Simulation summary

| Crystal | Space group | Method | Remark | Result |
|---|---|---|---|---|
| scandium indium nitride (Sc3In2N5) | C2/m, No. 12 | PET-MAD-S 1.6 (machine-learned potential) | - | unit-cell volume 236.4 Å³; number of atoms in the cell 20 |
| zinc germanium nitride (ZnGeN2) | P3m1, No. 156 | PET-OMat-S (machine-learned potential) | - | cell volume (4 atoms) 47.83 Å³; volume per atom 11.96 Å³ |
| plutonium silicide (Pu2Si3) | Cmcm, No. 63 | r²SCAN | - | unit cell volume 405.0 Å³; number of atoms in the cell 20 |
| Fe-Pt-Cu compound FePtCu | Imm2, No. 44 | PBEsol | - | unit cell volume 76.62 Å³; number of formula units Z 2 |
| Li-Cd-Au-Sn compound LiCdAuSn | F-43m, No. 216 | PBEsol | - | cell volume V (Z = 4) 300.2 Å³ |
| Ti-Sn compound Ti3Sn | Pm-3n, No. 223 | SCAN+rVV10 | - | unit cell volume 140.9 Å³; number of atoms in the cell 8 |
| Fe-Pt-Ni compound FePtNi2 | Pmmm, No. 47 | PET-OMat-S (machine-learned potential) | - | unit cell volume (Z = 1) 49.59 Å³; volume per atom 12.40 Å³ |
| titanium molybdenum niobium carbide (TiMo2NbC2) | Pm, No. 6 | HISS | - | cell volume V (Z = 1) 75.47 Å³ |
| Bi2PN | P1 | r2SCAN+rVV10 | - | unit cell volume (80 atoms) 2038 Å³ |
| C2SiTa | P-6m2, No. 187 | PBEsol | - | unit-cell volume (4 atoms) 46.74 Å³ |
| Cs-K-Mg-Pb compound CsKMgPb | Amm2, No. 38 | PBEsol | - | unit cell volume 693.0 Å³; number of atoms in the cell 16; volume per atom 43.31 Å³ |
| Ba-Mn-Sn compound BaMn2Sn2 | I4/mmm, No. 139 | SCAN+rVV10 | - | unit cell volume 258.6 Å³; number of formula units Z 2 |
| Mn-Fe-Ga compound Mn2FeGa | P4/mmm, No. 123 | r²SCAN | - | volume of the conventional unit cell 53.16 Å³; number of formula units Z 1 |
| Ti-Rh-Pd compound TiRhPd2 | P4/mmm, No. 123 | r²SCAN | - | cell volume (4 atoms) 57.84 Å³ |
| hafnium selenide (HfSe) | I4_1md, No. 109 | HSE06 | - | unit cell volume (8 atoms) 151.8 Å³ |
| indium(III) arsenate (InAsO4) | Cmcm, No. 63 | r2SCAN+rVV10 | - | conventional cell volume (24 atoms) 308.6 Å³ |
| VGaF3 | Pm-3m | r2SCAN0 | - | cell volume V 69.81 Å³; number of formula units Z 1; volume per atom 13.96 Å³ |
| SSeSn2 | P4/nmm, No. 129 | PBEsol | - | conventional cell volume (8 atoms) 200.2 Å³ |
| InN2P | P3m1, No. 156 | PBEsol | - | unit cell volume 57.27 Å³; number of atoms in the cell 4 |
| zinc zirconium sulfide (ZnZr4S8) | R-3m, No. 166 | r²SCAN | - | unit cell volume (hexagonal axes) 845.5 Å³; number of atoms in the cell 39; volume per atom 21.68 Å³ |
| AlMg2NaS3Se | Cm, No. 8 | PBEsol | - | cell volume (16 atoms) 373.0 Å³ |
| Sc-Hf-Nb-Cu compound ScHf2NbCu2 | P4/mmm, No. 123 | r²SCAN | - | unit cell volume (Z = 1) 108.0 Å³; volume per atom 18.00 Å³ |
| Be3O3TeZn | Pm, No. 6 | PBEsol | - | unit cell volume (8 atoms) 111.4 Å³ |
| lanthanum manganese aluminum nitride (LaMn3AlN4) | P-4, No. 81 | r²SCAN | - | unit cell volume 433.8 Å³; number of atoms in the cell 36 |
| Ti3GeO8 | P2 | PBEsol | - | cell volume 119.3 Å³; number of atoms in the cell 12; volume per atom 9.939 Å³ |
| Ga4SSe3 | P3m1, No. 156 | PET-OMAD-S+D3(BJ) (machine-learned potential) | - | volume of the conventional unit cell 177.3 Å³; number of formula units Z 1 |
| Mg-Zn-In compound Mg5ZnIn2 | I4/mmm, No. 139 | r²SCAN | - | volume of the unit cell 342.1 Å³; number of formula units Z 2; volume per atom 21.38 Å³ |
| O7Si2V2 | P-1, No. 2 | r2SCAN+U | - | cell volume V 118.8 Å³; number of formula units Z 1 |
| zirconium ruthenium iron arsenide (Zr3Ru2FeAs3) | Ima2, No. 46 | PBE | - | unit cell volume (Z = 4) 589.7 Å³ |
| Hg4Mg2SSe5 | P3m1, No. 156 | PBEsol | - | unit cell volume 329.0 Å³; number of atoms in the cell 12 |
| indium vanadate-I | - | r²SCAN | - | volume of the conventional unit cell (48 atoms) 663.1 Å³ |
| SSeZr | P3m1, No. 156 | PBE+D3(BJ) | doubtful | cell volume V (Z = 1) 69.27 Å³; volume per atom 23.09 Å³ |